Calculated properties

When Rb2Cu2TiS4 [No. 132] is calculated with HSE06+D3, the formation energy from the elements is -1.2 eV/atom.

Experimentally, CuSO4 (Pnma) has a cohesive energy of 2385.2 kJ/mol (298.15 K, atomisation enthalpy at 298 K). Experimentally, CuSO4 (chalcocyanite, Pnma) has a density of 3.902 g/cm³ (synthetic, from X-ray cell). When CuSO4 [No. 15] is calculated with DFT (r2SCAN), the ΔE_hull is 6 meV atom⁻¹, the E_coh per atom is 4.25 eV/atom and the crystal density is 3.45 g/cm³.

When LuScAs2O8 [No. 82] is calculated with DFT (PBEsol), the atomic volume is 11 Å³/atom.

We ran HSE06 + spin-orbit coupling on electrons in SnS2 [Fd-3m] and found that its thermoelectric power at 300 K and a carrier density of 1e+18 cm⁻³ is -484 μV K⁻¹, its thermoelectric power at 300 K and a carrier density of 1e+19 cm⁻³ is -289 μV K⁻¹, its thermoelectric power at 300 K and a carrier density of 1e+20 cm⁻³ is -116 μV K⁻¹ and its thermoelectric power at 300 K and a carrier density of 1e+21 cm⁻³ is -28 μV K⁻¹.

When the (001) ScCu2Si surface [No. 63] (12.6 Å film) is calculated with DFT (PBEsol), the γ_surf is 1.9 J/m^2.

We ran r²SCAN+rVV10 on amorphous 31.5Nb2O5-29.8La2O3-38.7TiO2 (mol%) (remark: a learned potential made the glass; this method failed its lab check; its conductivities tend to be low) and found that its 100 K thermal conductivity by the Allen-Feldman (AF) method is 0.396 W/(m·K), its 150 K thermal conductivity by the Allen-Feldman (AF) method is 0.538 W/(m·K), its 200 K thermal conductivity by the Allen-Feldman (AF) method is 0.640 W/(m·K), its 250 K thermal conductivity by the Allen-Feldman (AF) method is 0.713 W/(m·K), its 400 K thermal conductivity by the Allen-Feldman (AF) method is 0.832 W/(m·K) and its 500 K thermal conductivity by the Allen-Feldman (AF) method is 0.869 W/(m·K).

When a neutral Mg vacancy (next to 3 Au, 5 Ca and 4 Mg) in Ca2Mg3Au2Ga [Cm] (48-atom cell, from the pure elements) is calculated with PET-OMAD-S (machine-learned potential), the formation energy E_f is 1.3 eV.

When the complex formed by a substitutional S atom and a substitutional As atom in diamond cubic Si is calculated with hybrid DFT (HSE06), the (+/0) donor level above the valence band is 1.06 eV and the (+/0) donor level below the conduction band is 0.08 eV.

When Hf3Rh2PdAl3 [No. 189] (-1% biaxial strain in the (0001) plane) is calculated with DFT (PBEsol) (remark: doubtful), the strain energy per atom is 1.174 meV atom⁻¹.

When YAc(AsO4)2 [No. 82] is calculated with r²SCAN shifted to the HSE06 gap, the ordinary refractive index at 589 nm is 1.89 and the index of refraction for c-polarized light (589 nm) is 1.86.

We ran r²SCAN+rVV10 on LiUO2(AsO4)·4H2O [No. 85] and found that its Pugh ratio (K/G) is 2.39, its vl is 3.72 km s⁻¹, its shear sound velocity is 1.93 km s⁻¹, its average acoustic velocity is 2.16 km s⁻¹, its Debye temperature (ΘD) is 293 K and its amorphous limit of the lattice thermal conductivity is 0.88 W/(m·K).

When K3Tl2S4 [No. 15] is calculated with r²SCAN+rVV10, the Tl 6s PDOS at EF (states/eV/Tl atom) is 0.67, the Tl 6p PDOS at EF (states/eV/Tl atom) is 0.069 and the S 3p PDOS at EF (states/eV/S atom) is 0.59.

When Cs2Se3 [No. 36] is calculated with r²SCAN+rVV10, the ΔE_hull is 0.0 meV atom⁻¹, the E_coh per atom is 2.95 eV/atom and the crystal density is 4.51 g/cm³.

When ScFe4Zn [No. 186] is calculated with DFT (r2SCAN), the atomic volume is 14 Å³/atom.

We ran DFT (r2SCAN) on Sc4Ir7Ge6 [No. 229] and found that its orientation-averaged linear CTE (1000 K) is 9.0 ppm/K and its orientation-averaged linear CTE (1300 K) is 9.0 ppm/K.

When Ba2Sc2O5 [No. 123] (at 300 K) is calculated with DFT (r2SCAN), the size of cubic forces relative to harmonic forces in per cent for classical thermal motion is 15, the four-phonon percentage of the total scattering rate of heat-carrying phonons is 18 and the percentage of lattice thermal conductivity from wave-like tunnelling is 14.

When Cs2RhBr2Cl4 [No. 139] is calculated with r²SCAN+rVV10, the magnetization M is 0.1 μB/atom.

We ran DFT (r2SCAN) on Ca2RhIrSn4 [No. 38] and found that its bulk resistivity times mean free path along the axis where the product is largest is 26.8 ×10⁻¹⁶ Ω m².

We ran r²SCAN+rVV10 on HgC4N2H4Br2 [No. 12] and found that its EFG asymmetry (C) is 0.63, its electric field gradient Vzz at N is -7.91 ×10²¹ V/m², its EFG asymmetry (N) is 0.51, its magnitude of e²qQ/h at the N site is 3.91 MHz and its highest NQR transition frequency for N is 3.43 MHz.

We ran PBEsol+D3(BJ)+U+SOC on Ca3Bi2 [No. 164] and found that its computed lowest direct band-gap energy E_dir is 0.195 eV.

When a-Ge49S51 is calculated with r²SCAN+rVV10 (remark: a learned potential made the glass; this method failed its lab check; its conductivities tend to be low), the 100 K thermal conductivity by the Allen-Feldman (AF) method is 0.219 W/(m·K), the 150 K thermal conductivity by the Allen-Feldman (AF) method is 0.246 W/(m·K), the 200 K thermal conductivity by the Allen-Feldman (AF) method is 0.259 W/(m·K), the 250 K thermal conductivity by the Allen-Feldman (AF) method is 0.266 W/(m·K), the 400 K thermal conductivity by the Allen-Feldman (AF) method is 0.275 W/(m·K) and the 500 K thermal conductivity by the Allen-Feldman (AF) method is 0.278 W/(m·K).

When InGaSeTe [No. 160] is calculated with r²SCAN+D3(BJ), the lowest zone-center optical phonon frequency (negative if imaginary) is 16.97 cm-1.

When the (110) Ca3MgIn4 surface [No. 123] (13.1 Å film) is calculated with DFT (PBEsol) (remark: doubtful: the cell's symmetry or starting geometry may have kept it from a lower structure), the γ_surf is 0.6 J/m^2.

When SrHf2S4 [Cmcm] is calculated with DFT (r2SCAN), the unscreened plasma frequency is 2.08 eV, the r.m.s. Fermi speed is 3.53 ×10⁵ m/s, the λ × ρ0 is 44.8 ×10⁻¹⁶ Ω m², the ωp,min is 1.18 eV, the ħω_p (max) is 2.72 eV and the ρλ along the most favorable axis is 32.7 ×10⁻¹⁶ Ω m².